Computed values

r2SCAN+rVV10 gives MgZn4Te5 in P3m1 a unit cell volume of 582.6 Å³, a number of formula units Z of 2 and a volume per atom of 29.13 Å³. DFT (PBEsol) predicts that BaYPt2 in P4/mmm has a unit-cell volume of 93.61 Å³ and a number of formula units Z of 1. DFT (PBE) gives yttrium indate in P6_3cm a volume of the conventional unit cell of 431.1 Å³ and a number of atoms in the cell of 30. MACE-MPA-0 (machine-learned potential) gives SnSi7C2 in Cm a conventional cell volume of 345.1 Å³, a number of formula units Z of 2 and a volume per atom of 17.26 Å³.